crystal & symmetry & system & method & remark & result \\
\hline
Cs3SbBr7 & P4/mbm & - & r2SCAN+rVV10 & - & volume per atom 39.0 Å^3/atom \\
Al2SnAs2 & R3m & - & r2SCAN+rVV10 & - & enthalpy of formation -0.41 eV per atom \\
CaNpF6 & Fm-3m & - & r²SCAN & - & energy above hull (E_hull) 72 meV atom⁻¹; cohesive energy per atom 5.51 eV per atom; mass density 3.76 g/cc; formation energy with SOC -4.049 eV per atom \\
H2Ca2O3 & P-3m1 & under uniaxial strain of +0.8% in the [11-20] direction & r2SCAN+rVV10 & doubtful & reciprocal of the direction-averaged inverse hole effective mass 1.472 m₀ \\
Na2MgSiO4 & Pc & (010) surface & r²SCAN & about 0.4 eV less on a face of like energy & surface χ (semilocal DFT) 1.24 eV; surface semilocal IP 5.80 eV \\
Ni4Cu2Zn & C2/m & - & r2SCAN + spin-orbit coupling & - & magnetization due to electron spin 0.22 T \\
CoSb2O6 & P-31m & - & r2SCAN+U and HSE06 & - & highest polar longitudinal optical phonon frequency 714 cm^-1 \\
KAg2SnF8 & P2/m & - & HSE & - & calculated minimum direct band gap 1.39 eV; calculated energy gap including spin-orbit interaction 1.37 eV \\
LaPd9Au3 & C2/m & - & r²SCAN & - & bandwidth of hyperbolic dispersion 0.00 eV; mean imaginary part of the interband dielectric function from 800 to 2500 nm 41 \\
TiWNi2Si2 & P21/m & (010) surface, 5.4 Å film & HSE & - & calculated Eg 0.00 eV \\
Cu5Au6Ge & Cmmm & - & r²SCAN & - & orbital-resolved DOS at EF for Cu 3d (eV⁻¹ per Cu atom) 0.11; orbital-resolved DOS at EF for Au 5d (eV⁻¹ per Au atom) 0.099; orbital-resolved DOS at EF for Ge 4s (eV⁻¹ per Ge atom) 0.11; orbital-resolved DOS at EF for Ge 4p (eV⁻¹ per Ge atom) 0.55 \\
Sr2ZnNpS5 & Cmc21 & - & r²SCAN & - & Zn 3d electron count per atom (filled states) 10; occupied Zn 3d band center relative to the valence band maximum -6.19 eV; Np 6d electron count per atom (filled states) 2.4; Np 5f electron count per atom (filled states) 3.9; occupied Np 5f band center relative to the valence band maximum -0.68 eV; S 3p electron count per atom (filled states) 5.0 \\
Ti2VPdN & P4/mmm & - & r²SCAN & - & enthalpy of formation -1.03 eV per atom \\
La2CoRh4P3 & P-4m2 & - & r²SCAN & - & zz component of the La electric-field-gradient tensor in its principal axis system -0.88 ×10²¹ V/m²; η of the EFG at La 0.29; magnitude of the La quadrupole coupling constant 4.37 MHz; frequency of the uppermost La NQR line 0.928 MHz; zz component of the Co electric-field-gradient tensor in its principal axis system -4.25 ×10²¹ V/m²; η of the EFG at Co 0.00 \\
Ca2B2O5 & P21/c & at 600 K & r²SCAN & - & lattice thermal conductivity (kL) 2.1 W m-1 K-1; kL (no isotope scattering) 2.2 W m-1 K-1; phonon thermal conductivity κph in grains of size 100 nm 1.9 W m-1 K-1; phonon thermal diffusivity 0.72 mm²/s; CV 2.92 MJ/(m³ K); specific-heat-weighted anharmonic phonon linewidth in percent of frequency 4.9 \\
Ti2SbS6 & C2/m & - & r2SCAN+rVV10 & - & orbital-resolved DOS at EF for Ti 3d (eV⁻¹ per Ti atom) 0.49; orbital-resolved DOS at EF for Sb 5s (eV⁻¹ per Sb atom) 0.29; orbital-resolved DOS at EF for Sb 5p (eV⁻¹ per Sb atom) 0.015; orbital-resolved DOS at EF for S 3p (eV⁻¹ per S atom) 0.12 \\
SiC & - & Cr interstitial migration, 4H, +1 charge state, unpaired electrons: 1 & HSE & If the spin changes on the way, to 3 unpaired electrons, the barrier in r2SCAN could be as low as 3.01 eV; If the spin changes on the way, to 3 unpaired electrons, the barrier in HSE06 could be as low as 3.01 eV; If the spin changes on the way, to 5 unpaired electrons, the barrier in r2SCAN in the smaller cell could be as low as 3.12 eV; this method missed its lab check & migration energy barrier Em within the (0 0 1) plane 3.39 eV \\
Y3C2Bi & P63/mmc & - & r²SCAN & - & Y 4d electron count per atom (filled states) 1.9; C 2p electron count per atom (filled states) 3.4; carbon 2p band centre (filled states only, Fermi level at zero) -0.82 eV; Bi 6s electron count per atom (filled states) 1.8; bismuth 6s band centre (filled states only, Fermi level at zero) -10.63 eV; Bi 6p electron count per atom (filled states) 3.4 \\
Ba2CuGa3 & Pmm2 & - & r²SCAN & - & enthalpy of formation -0.40 eV per atom \\
CaGd2Po4 & P2/m & - & r2SCAN+rVV10 & - & volume per atom 36.9 Å^3/atom \\
In3TiCl6 & P21/c & - & r2SCAN+U+rVV10 & - & depth of the other spin channel's band edge below the valence band maximum 0.33 eV; onset of opposite-spin states above the bottom of the conduction band 0.55 eV \\
Mg2CuZn & Cmcm & - & r²SCAN & - & average atomic basin volume of magnesium from Bader analysis 6.8 Å³; average atomic basin volume of copper from Bader analysis 22.0 Å³; average atomic basin volume of zinc from Bader analysis 30.9 Å³ \\
SrRuO3 & P63/mmc & - & r²SCAN & - & interband imaginary permittivity ε″ at 3 eV 1.6; interband imaginary permittivity ε″ at 5 eV 6.1 \\
Ca2La2CuTi3O12 & P4/mmm & - & r²SCAN & - & splitting between the top valence band and the next same-spin band 0.75 eV \\
Ca8P2N3 & C2/m & - & r²SCAN & - & elastic tensor component C44 27.9 GPa; elastic tensor component C55 34.9 GPa; elastic tensor component C66 11.4 GPa; elastic tensor component C15 6.7 GPa; elastic tensor component C25 -1.8 GPa; elastic tensor component C35 -2.5 GPa \\
Ti2CoIr2CuAl2 & P-4m2 & - & r²SCAN & - & orbital-resolved DOS at EF for Ti 3d (eV⁻¹ per Ti atom) 0.88; orbital-resolved DOS at EF for Co 3d (eV⁻¹ per Co atom) 0.44; orbital-resolved DOS at EF for Ir 5d (eV⁻¹ per Ir atom) 0.39; orbital-resolved DOS at EF for Cu 3d (eV⁻¹ per Cu atom) 0.27; orbital-resolved DOS at EF for Al 3p (eV⁻¹ per Al atom) 0.37 \\
SrLaCoO4 & Cmcm & at a temperature of 300 K & r2SCAN+U & - & frequency ω at which the normalized cumulative κL of 100 nm grains reaches 50% 85 cm^-1; frequency ω at which the normalized cumulative κL of 100 nm grains reaches 90% 370 cm^-1 \\
Rh3Ir4 & I4/mmm & - & r²SCAN & - & σ_abs/V for a small spherical nanoparticle in water at λ = 400–700 nm 6.4 μm²/μm³; σ_abs/V for a small spherical nanoparticle in water at λ = 700–1350 nm 1.7 μm²/μm³ \\
CaZn2Sb2 & P-3m1 & Ho on Ca's site & r2SCAN+rVV10 with HSE06 band edges & further charges may be stable; 4f levels left out & (+/0) thermodynamic transition level above the valence band edge 0.50 eV; (+/0) thermodynamic transition level below the conduction band edge 0.01 eV \\
VH2 & I4/mmm & (101) surface & r²SCAN & - & workfunction 4.30 eV \\
rock-salt PbTe & Fm-3m & O-for-Te substitution, in the growth regime where the defect forms most readily & r2SCAN+rVV10 with HSE06 band edges & - & formation energy for EF in the middle of the band gap 0.98 eV \\
CsNaHgTe2 & I-4m2 & - & vdW-DF-C09 & - & Debye temperature from elastic constants 146.2 K \\